DFT results

Within HSE06 hybrid DFT, CaRuF₆ (space group R3̄) is found to have an electronic permittivity of 2.28, a refractive index of 1.51, a birefringence of 0.020, a reflectance below the gap of 0.041 and an electronic polarisability of 8.54 Å³ per formula unit.

C8H4O4Sn (space group C2) was studied in r2SCAN and r2SCAN+rVV10, where its electronic permittivity equals 3.36, its ionic permittivity equals 2.32, its refractive index equals 1.83, its birefringence equals 0.237, its reflectance below the gap equals 0.086 and its electronic polarisability equals 19.7 Å³ per formula unit.

SrGaAsO (space group P6₃mc) was studied in HSE06 hybrid DFT, where its electronic permittivity equals 6.72, its refractive index equals 2.59, its birefringence equals 0.628, its reflectance below the gap equals 0.196 and its electronic polarisability equals 13.0 Å³ per formula unit.

InSbS₃ (space group C2/m) was studied in r2SCAN and r2SCAN+rVV10 (remark: has imaginary modes), where its electronic permittivity equals 8.26, its refractive index equals 2.87, its birefringence equals 0.599, its reflectance below the gap equals 0.234, its electronic polarisability equals 20.6 Å³ per formula unit and its highest polar longitudinal frequency equals 324 cm-1.

cubic BaTiO₃ (space group Pm3̄m) was studied in r2SCAN meta-GGA (remark: has imaginary modes), where its electronic permittivity equals 6.04, its refractive index equals 2.46, its birefringence equals 0.000, its reflectance below the gap equals 0.178, its electronic polarisability equals 9.54 Å³ per formula unit and its highest polar longitudinal frequency equals 661 cm-1. In experiments on BaTiO3 (Pm-3m), the refractive index is 2.4 (cubic perovskite, single crystal). In experiments on BaTiO3 (P4mm), the electronic permittivity is 5.76 (approximate, square of visible refractive index 2.4) and the size of the birefringence is 0.056 (single crystal, at 546 nm, 298 K).

monoclinic FePO4 (space group P21/c) was studied in HSE06 hybrid DFT, where its electronic permittivity equals 3.08, its refractive index equals 1.75, its birefringence equals 0.034, its reflectance below the gap equals 0.075 and its electronic polarisability equals 8.13 Å³ per formula unit. As measured, FePO4 (phase not stated) has a refractive index of 1.75 (at 589 nm, middle principal value).

Within HSE06 hybrid DFT, NbOI2 (space group C2) is found to have an electronic permittivity of 6.39, a refractive index of 2.53, a birefringence of 0.598, a reflectance below the gap of 0.187 and an electronic polarisability of 16.6 Å³ per formula unit.

Within r2SCAN meta-GGA, β-Zr₂N₂S is found to have an electronic permittivity of 8.59, an ionic permittivity of 13.1, a refractive index of 2.93, a birefringence of 0.013, a reflectance below the gap of 0.241 and an electronic polarisability of 12.5 Å³ per formula unit.

half-Heusler GdPdBi was studied in HSE06 hybrid DFT, where its electronic permittivity equals 18.9, its refractive index equals 4.35, its birefringence equals 0.000, its reflectance below the gap equals 0.392 and its electronic polarisability equals 15.3 Å³ per formula unit.

Within r2SCAN+U and HSE06, SrAg₂NiF₆ (space group P2₁/c) is found to have an electronic permittivity of 2.52, an ionic permittivity of 5.96, a refractive index of 1.59, a birefringence of 0.012, a reflectance below the gap of 0.052 and an electronic polarisability of 11.6 Å³ per formula unit.

SrNiN3 (space group C2/m) was studied in HSE06 hybrid DFT, where its electronic permittivity equals 5.88, its refractive index equals 2.43, its birefringence equals 1.268, its reflectance below the gap equals 0.173 and its electronic polarisability equals 12.5 Å³ per formula unit.

Within r2SCAN meta-GGA, NbVO₅ (space group P4/nmm) (remark: has imaginary modes) is found to have an electronic permittivity of 5.00, a refractive index of 2.24, a birefringence of 0.311, a reflectance below the gap of 0.146, an electronic polarisability of 12.8 Å³ per formula unit and a highest polar longitudinal frequency of 1033 cm-1.